Calculations on RbGe3TaO9 [P-6c2] with r²SCAN (remark: signs depend on the cell's orientation) yield an electronic EO coefficient r22^el of 0.07 pm/V. Calculations on Ru2Ti [Fd-3m] (same cell size and shape as TiCo2) with WC yield a lowest zone-center optical phonon frequency (negative if imaginary) of -143.8 cm-1. With r²SCAN, we obtain for SnPt7 [Fm-3m] (remark: metallic, and in good metals electrons carry most of the heat) an electronic part of the thermal conductivity at 300 K derived from the electrical resistivity via the W–F law of 25 W/m·K, a bulk-to-shear modulus ratio of 5.01, a speed of longitudinal sound waves of 3.98 km/s, a transverse speed of sound of 1.58 km/s, an average sound speed v_avg of 1.79 km/s, a θD of 212 K and a minimum lattice thermal conductivity κ_min of 0.63 W/m·K. With HSE06, we obtain for the (11-20) face of ordered K2Mg0.5Cd0.5Sn [P-6m2] (13.0 Å thick film) a calculated electronic band gap of 0.2 eV. With r²SCAN, we obtain for Ni2Co [Immm] a 44 component of the elastic stiffness tensor in Voigt notation of 153 GPa, a 55 component of the elastic stiffness tensor in Voigt notation of 38.3 GPa and a 66 component of the elastic stiffness tensor in Voigt notation of 146 GPa. Calculations on CoSc3 [Immm] with r²SCAN yield an interband imaginary permittivity ε″ at 3 eV of 13 and an interband imaginary permittivity ε″ at 5 eV of 5.9. With r²SCAN, we obtain for Ni2ZrP2 [P-3m1] a calculated electronic band gap of 0.0 eV. With r2SCAN+rVV10, we obtain for Sn5Te7 [C2/m] a Sn 5s projected DOS at the Fermi level (states/eV per Sn atom) of 0.20, a Sn 5p projected DOS at the Fermi level (states/eV per Sn atom) of 0.060, a Te 5s projected DOS at the Fermi level (states/eV per Te atom) of 0.008 and a Te 5p projected DOS at the Fermi level (states/eV per Te atom) of 0.41.